In2Se3 (Cc, #9), bromine on the selenium site (BrSe), site 4a at 0.12 0.42 0.35 by r2SCAN+rVV10 with HSE06 band edges → trap level Et − Ev (1+/0) 1.46 eV, trap depth Ec − Et (1+/0) 0.02 eV
stannite Cu2HgSiTe4 (I-42m, #121), fluorine on the tellurium site (FTe) by HSE06 → trap level Et − Ev (1+/0) 0.84 eV, trap depth Ec − Et (1+/0) 0.00 eV
Rb2Cu2TiS4 (P42/mcm), Ti vacancy by r2SCAN with HSE06 band edges → trap level Et − Ev (2-/3-) 2.55 eV, trap depth Ec − Et (2-/3-) 0.09 eV
Cu2HgGeSe2S2 (C2, #5), interstitial hydrogen (H_i) by HSE06 → trap level Et − Ev (1+/0) 0.76 eV, trap depth Ec − Et (1+/0) 0.00 eV
ordered Mg0.75Zn0.25O (Cmmm, #65), vacancy on the magnesium sublattice (VMg), site 2a at 0 0 0 by r2SCAN with HSE06 band edges → trap level Et − Ev (1-/2-) 1.69 eV, trap depth Ec − Et (1-/2-) 3.60 eV
orthorhombic Sc2W3O12, interstitial scandium (Sc_i) by r2SCAN with HSE06 band edges (remark: further charges may be stable) → trap level Et − Ev (3+/2+) 3.51 eV, trap depth Ec − Et (3+/2+) 2.24 eV, trap level Et − Ev (2+/1+) 4.41 eV, trap depth Ec − Et (2+/1+) 1.34 eV
H-LaBO3 (P21/m), F on O's site, site 4f at 0.34 0.02 0.67 by HSE06 → trap level Et − Ev (1+/1-) 4.77 eV, trap depth Ec − Et (1+/1-) 1.48 eV
MgCdTeSe (R3m, #160), fluorine on the tellurium site (FTe) by HSE06 → trap level Et − Ev (1+/1-) 1.04 eV, trap depth Ec − Et (1+/1-) 0.79 eV